First-principles data

formula	symmetry	functional	result
MgZnO2	P-4m2	GGA-PBE	volume of the conventional unit cell 49.08 Å³; number of formula units Z 1
Y₄BiTe₃	Pmmm, #47	PET-MAD-S 1.6 (machine-learned potential)	volume of the conventional unit cell 238.4 Å³; number of formula units Z 1
CsN₂	I4/mmm, #139	r²SCAN	volume of the conventional unit cell (6 atoms) 154.7 Å³
MgCu₂Zn₂O₅	R3m, #160	r²SCAN	volume of the conventional unit cell (hexagonal axes) 347.0 Å³; number of formula units Z 3; volume per atom 11.57 Å³
MgO	P6₃mc, #186	BEEF-vdW	volume of the conventional unit cell 98.46 Å³; number of formula units Z 4; volume per atom 12.31 Å³
La4S3OTe2	C222	GGA-PBEsol	volume of the conventional unit cell (Z = 2) 549.4 Å³
Zr4PtSi4	C2/m	r²SCAN	volume of the conventional unit cell (Z = 4) 627.5 Å³
wurtzite ZnO	P63mc	PET-MAD-S 1.6 (machine-learned potential)	volume of the conventional unit cell 47.22 Å³; number of atoms in the cell 4
Lu₃Y₅O₁₂	P1, #1	r²SCAN	volume of the conventional unit cell (40 atoms) 581.2 Å³; volume per atom 14.53 Å³
Pb₄CdSTe₄	R3̄m, #166	r²SCAN	volume of the conventional unit cell (hexagonal axes) 950.4 Å³; number of atoms in the cell 30
La₃TiBi₅	P6₃/mcm, #193	r2SCAN+rVV10	volume of the conventional unit cell (18 atoms) 531.4 Å³; volume per atom 29.52 Å³
BeHg₂ZnTe₄	R3m, #160	GGA-PBEsol	volume of the conventional unit cell (hexagonal axes, Z = 3) 711.7 Å³
Cr2PuO7	Cmc21	r²SCAN	volume of the conventional unit cell (40 atoms) 468.0 Å³; volume per atom 11.70 Å³
Cd₄ZnTe₅	P1, #1	Stillinger-Weber (force field)	volume of the conventional unit cell 327.8 Å³; number of formula units Z 1
SrCoPuO6	P-31c	r2SCAN+U	volume of the conventional unit cell 249.7 Å³; number of atoms in the cell 18
Ag2CuRu	P4mm	SCAN+rVV10	volume of the conventional unit cell 58.05 Å³; number of atoms in the cell 4
Cs2SeBr6	Fm-3m	SevenNet-0 (machine-learned potential)	volume of the conventional unit cell 1360 Å³; number of atoms in the cell 36
Li₄AgAu₃S₄	C2/m, #12	HSE	volume of the conventional unit cell 465.2 Å³; number of atoms in the cell 24
BaCuN	C2/c, #15	r2SCAN+rVV10	volume of the conventional unit cell 730.4 Å³; number of atoms in the cell 36
Pb2ZrTiO6	P4/mmm	GGA-PBE	volume of the conventional unit cell (10 atoms) 135.7 Å³
PbLaSe3	P21/c	r2SCAN+rVV10	volume of the conventional unit cell 597.0 Å³; number of atoms in the cell 20
Ti₂CrB₂	P4/mbm, #127	GGA-PBEsol	volume of the conventional unit cell 104.1 Å³; number of atoms in the cell 10; volume per atom 10.41 Å³
ScKSe2	R3m	r²SCAN	volume of the conventional unit cell (hexagonal axes) 344.2 Å³; number of atoms in the cell 12; volume per atom 28.69 Å³
MoSiO₅	P2₁, #4	r2SCAN+rVV10	volume of the conventional unit cell (14 atoms) 191.5 Å³; volume per atom 13.68 Å³